Within r2SCAN+U+rVV10, tetragonal Cs2CrI4 in I4/mmm is found to have a mean Bader basin volume (Cs) of 40.5 Å³, a mean Bader basin volume (Cr) of 13.6 Å³ and a mean Bader basin volume (I) of 49.8 Å³.
amorphous Si41Al38Ca21 oxide was studied in r2SCAN+rVV10 (remark: a learned potential made the glass), where its Cahill-Pohl minimum thermal conductivity at 300 K equals 1.1 W/(m K), its Cahill-Pohl minimum thermal conductivity at high temperature equals 1.4 W/(m K), its longitudinal speed of sound equals 6.36 km/s and its transverse speed of sound equals 3.62 km/s.
Within r2SCAN meta-GGA, orthorhombic FeRh5Ir6 in Immm is found to have a mean Bader basin volume (Fe) of 9.3 Å³, a mean Bader basin volume (Rh) of 13.1 Å³ and a mean Bader basin volume (Ir) of 15.2 Å³.
Within r2SCAN meta-GGA, tetragonal Mg2FeRh5B2 in P4/mbm is found to have a log moment slope with log volume of 0.46 and a hydrostatic bulk modulus of 198 GPa.
Within r2SCAN meta-GGA, cubic Y2MoN4 in Fd-3m is found to have a volume of 14 Å³/atom.
orthorhombic Ru3Rh in Pmmn was studied in r2SCAN meta-GGA, where its unscreened plasma energy of free electrons equals 7.33 eV, its least unscreened plasma energy over polarisations equals 6.97 eV, its lowest plasmon equals 10.33 eV, its plasmonic quality −ε1/ε2 at 633 nm equals 0.04, its sunlight absorbed by an opaque piece equals 26 % and its daylight through a 10 nm film equals 6 %.
Within r2SCAN meta-GGA, Na4TlIn3O8 in R-3m is found to have a hole mass (in the ab plane) of 2.9 m_e.
Within r2SCAN+rVV10, monoclinic C6H12N2S4 in C2/m is found to have a mean Bader basin volume (C) of 9.8 Å³, a mean Bader basin volume (H) of 6.0 Å³, a mean Bader basin volume (N) of 14.5 Å³ and a mean Bader basin volume (S) of 24.8 Å³.
Within r2SCAN meta-GGA, an O_F-Y_Ca pair in fluorite CaF2 is found to have a lowest energy found relative to the nearest pair (charge 0, 4.51 Å apart) of 0.64 eV.
Free carriers (electrons) in monoclinic Pb2Ti3O8 in C2/m was studied in r2SCAN + SOC, where its highest power factor over relaxation time (300 K) equals 5.8 ×10¹⁰ W/(m K² s), its highest power factor over relaxation time (600 K) equals 16 ×10¹⁰ W/(m K² s) and its highest power factor over relaxation time (900 K) equals 23 ×10¹⁰ W/(m K² s).
Ag2CdSiS4 in I-42m was studied in strained cells' levels (r2SCAN, without spin-orbit coupling), where its holes' deformation potential equals 2.1 eV.
Within r2SCAN meta-GGA, Cu2MnGaS4 in I-42m is found to have an interband ε2 (3 eV) of 3.3 and an interband ε2 (5 eV) of 4.7.
orthorhombic Ca2Pd2Ag in Immm was studied in r2SCAN meta-GGA, where its energy of formation equals -0.6 eV/atom.
monoclinic ordered Mg0.25Zn0.75Sb in P21 (temperature: 300) was studied in r2SCAN meta-GGA, where its lattice thermal conductivity along c at 300 K by the Boltzmann equation in r2SCAN equals 1.61 W/(m K).
Hole carriers in monoclinic IrBi2 in P21/c was studied in r2SCAN + SOC (remark: The undoped crystal's own electrons and holes change the coefficient by 10 μV/K or more up to 10²⁰ per cm³ at 300 K, up to 10²⁰ at 600 K and up to 10²¹ at 900 K, and the second set's often at heavier doping and lower temperature too. Those values, of which some even have their sign reversed, hang on the overlap, and on giving electrons and holes the same relaxation time. HSE06 gives these bands a gap of 0.07 eV), where its Seebeck coefficient at 900 K (doping 1e+18 per cm³) equals -8 μV/K, its Seebeck coefficient at 900 K (doping 1e+19 per cm³) equals -1 μV/K, its Seebeck coefficient at 900 K (doping 1e+20 per cm³) equals 62 μV/K and its Seebeck coefficient at 900 K (doping 1e+21 per cm³) equals 124 μV/K.
orthorhombic Ca6Mg5Zn in Cmmm was studied in r2SCAN meta-GGA, where its interband ε2 (0.5 eV) equals 15, its interband ε2 (0.75 eV) equals 5.4, its interband ε2 (1 eV) equals 4.6, its interband ε2 (1.25 eV) equals 11, its interband ε2 (1.5 eV) equals 9.3 and its interband ε2 (2 eV) equals 10.